Calculated properties

Calculations on AgRh intermetallic (P4/mmm) with rSCAN (remark: another spin order may be lower) yield a magnetic moment per formula unit of 0.89 μB.
With r²SCAN, we obtain for MnRh2Ir8 (C2/m) a magnetic moment per formula unit of 2.16 μB.
With LDA (VWN), we obtain for the hafnium titanium vanadium nitride HfTiVN3 (C2) a magnetic moment per formula unit of 0.00 μB.
Calculations on the potassium hafnium hydride KHfH5 (P4/n) with GGA-PBE yield a magnetic moment per formula unit of 0.00 μB.